Computed values

Experimentally, TlI (Pm-3m) has a density of 7.37 g/cm³ (high-temperature cubic, powder, 293 K, X-ray density, X-ray diffraction) and a cohesive energy of 2.14 eV per atom (CsCl type). r²SCAN+rVV10 predicts that CsCl-type thallium(I) iodide in Pm3̄m has a density of 7.50 g/cm³, an energy above competing phases of 9 meV/atom and a cohesive energy of 2.62 eV/atom. rev-vdW-DF2 gives CaSnGe₄Te₆ in Cm a density of 5.69 g/cm³ and an energy above competing phases of 44 meV/atom. DFT-r2SCAN predicts that Y₂PdAl in Fm3̄m has a density of 5.65 g/cm³, a cohesive energy of 4.59 eV/atom and a states at Fermi level of 0.723 per eV per atom. r²SCAN+rVV10 predicts that Hg₄MnS₅ in R3m has a density of 6.85 g/cm³, an energy above competing phases of 46 meV/atom and a cohesive energy of 2.55 eV/atom. DFT-r2SCAN predicts that VNiP in P6̄2m has a density of 6.67 g/cm³, an energy above competing phases of 19 meV/atom and a states at Fermi level of 0.48 per eV per atom. DFT-r2SCAN predicts that Bi3ScO6 in R-3 has a density of 7.94 g/cm³, an energy above competing phases of 59 meV/atom and a cohesive energy of 4.66 eV/atom. DFT-r2SCAN predicts that PtCdPb in F4̄3m has a density of 12.13 g/cm³, an energy above competing phases of 6 meV/atom and a states at Fermi level of 0.36 per eV per atom. r²SCAN+U predicts that Li₂CrF₅ in C2/m has a density of 3.02 g/cm³.